DFT results

wurtzite AlN (P63mc), Sc on Al's site next to interstitial H by PBE0 => pairing energy (Sc$_{\mathrm{Al}}^{0}$ + H$_{\mathrm{i}}^{+}$ ⇌ (Sc$_{\mathrm{Al}}$–H$_{\mathrm{i}}$)$^{+}$, > 0 is attractive) 0.46 eV, pairing energy (Sc$_{\mathrm{Al}}^{0}$ + H$_{\mathrm{i}}^{-}$ ⇌ (Sc$_{\mathrm{Al}}$–H$_{\mathrm{i}}$)$^{-}$, > 0 is attractive) 0.52 eV
AlPtTi (P6$_{3}$/mmc) by PET-OMat-S (machine-learned potential) => cell volume per atom 15 Å³/atom
Ti2VNi9 (P4/mmm) by r2SCAN meta-GGA => reflectivity at 450 nm 69 %, reflectivity at 550 nm 65 %, reflectivity at 633 nm 67 %, reflectivity at 650 nm 67 %
MnNiIr2 (P4/mmm) by r2SCAN + spin-orbit coupling => MAE per unit volume -16.2 MJ/m³, total spin magnetisation (μ₀M_spin) 0.73 T
Ag$_{4}$Mg$_{3}$Zn$_{2}$ (C2/m) by r2SCAN meta-GGA => average Bader volume per Mg atom 6.3 Å3, average Bader volume per Ag atom 24.6 Å3, average Bader volume per Zn atom 17.8 Å3
In$_{3}$RuSn$_{2}$Y$_{3}$ (P$\bar{6}$2m) by r2SCAN meta-GGA => Fermi-level density of states 0.24 per eV per atom
ZrVBi (I4/mmm), on the lattice of ZrVSb by HSE06 hybrid DFT => minimum optical phonon frequency ω$_{min}$ at the Γ point (imaginary modes negative) 77.27 cm-1
Y$_{3}$Zn$_{11}$ (Immm) by r2SCAN meta-GGA => Tc with μ* = 0.10 0.97 K, Tc with μ* = 0.16 0.21 K
O$_{5}$PdRaY$_{2}$ (P4/mbm) by r2SCAN meta-GGA => E$_{hull}$ 3 meV atom⁻¹, cohesive energy 6.02 eV per atom, mass per unit volume 7.69 g/cc, SOC-corrected formation energy -2.911 eV per atom
melt-quenched amorphous SiC$_{2.846}$ (2.284 g/cm3) by r2SCAN+rVV10 (remark: a learned potential made the glass) => elastic modulus 191.528 GPa, average CN 3.390, average distance between bonded atoms 1.720 Å, formation energy E$_{f}$ 0.537 eV per atom, pressure -2.061 GPa
MgSb$_{2}$Sc$_{2}$ (P4/mbm) by r2SCAN meta-GGA => ΔH$_{f}$ -0.8 eV per atom
InZr2SiN5 (C2/c) by r2SCAN meta-GGA => mass per unit volume 5.89 g/cc, energy relative to competing phases 26 meV atom⁻¹, cohesive energy 5.98 eV per atom